Calculated properties

| crystal | space group | theory | computed least direct gap [eV] | computed band gap with spin-orbit coupling [eV] |
|---|---|---|---|---|
| potassium sodium indium bromide (KNaIn2Br6) | R3 | DFT-HSE06 | 2.48 | 2.21 |